Simulation summary

| compound | symmetry | theory | result |
|---|---|---|---|
| Ga2ZnMgSr | I-4m2, No. 119 | r2SCAN | cell volume V 219.0 Å³; number of formula units Z 2 |
| UGeTe | I4/mmm, No. 139 | r2SCAN | cell volume V 307.1 Å³; number of atoms in the cell 12 |
| GeSb2Se2Te2 | R-3m, No. 166 | PBEsol | cell volume V (hexagonal axes) 546.4 Å³; number of atoms in the cell 21; volume per atom 26.02 Å³ |
| CrNaCl3 | Cc, No. 9 | r²SCAN+rVV10 | cell volume V (Z = 4) 440.4 Å³ |
| Co3Rh2PtNi2 | Cm | r2SCAN | cell volume V (16 atoms) 197.0 Å³ |
| In4HgPd | P4/mmm, No. 123 | LDA | cell volume V 136.6 Å³; number of formula units Z 1; volume per atom 22.77 Å³ |
| Sr4Zr3O10 | Pbca | HSE06 | cell volume V (Z = 4) 981.2 Å³ |
| Al2ZnSe3S | R-3m, No. 166 | r²SCAN+rVV10 | cell volume V (hexagonal axes, 42 atoms) 845.9 Å³ |
| U3Si2Ge2 | I4/mmm, No. 139 | PBEsol | cell volume V 263.0 Å³; number of formula units Z 2 |
| BiFeSc2O6 | R3, No. 146 | PBE | cell volume V (hexagonal axes) 377.6 Å³; number of formula units Z 3 |
| LaPtAuZn2 | P4/nmm | PBEsol | cell volume V (10 atoms) 194.2 Å³ |
| CdCu2GeS2Te2 | Fmm2, No. 42 | r2SCAN | cell volume V (Z = 4) 766.7 Å³ |
| PbZnSb2 | I-42d, No. 122 | N12 | cell volume V (Z = 4) 526.0 Å³; volume per atom 32.87 Å³ |
| Rh2Hf2LuSb3 | P3m1, No. 156 | r2SCAN | cell volume V (Z = 1) 180.6 Å³; volume per atom 22.58 Å³ |
| Ga3P2As | Cm, No. 8 | MACE-MPA-0 (machine-learned potential) | cell volume V 524.5 Å³; number of formula units Z 4 |
| Cu6In2BiSb | P-6m2 | r2SCAN | cell volume V (10 atoms) 179.4 Å³ |